First-principles data

[PBE0] wurtzite aluminium nitride (P6_3mc, hexagonal), Y–Ca complex (Y(Al)–Ca(Al)): binding energy ((Ca(Al)-Y(Al))^{+1} formed from Ca(Al)^{+1} + Y(Al)^{0}, isolated defects minus complex) = 0.03 eV, binding energy ((Ca(Al)-Y(Al))^{0} formed from Ca(Al)^{0} + Y(Al)^{0}, isolated defects minus complex) = -0.05 eV, binding energy ((Ca(Al)-Y(Al))^{-1} formed from Ca(Al)^{-1} + Y(Al)^{0}, isolated defects minus complex) = -0.10 eV
[r2SCAN+U] Ta3V(PO4)6 (P1): magnetic moment per atom = 0.06 Bohr magnetons per atom
[r2SCAN+rVV10] NaCaCoH6 (F-43m, cubic), neutral vacant Na site (Va(Na)), 36-atom supercell: total spin moment per cell = 1 μ_B, maximum local spin moment = 0.289 μ_B
[HSE06 hybrid DFT] CdSe0.75Te0.25 (P63mc), random alloy: calculated fundamental gap including spin–orbit effects = 1.28 eV, calculated band-gap bowing = 0.73 eV, bowing parameter b (with SOC) = 0.84 eV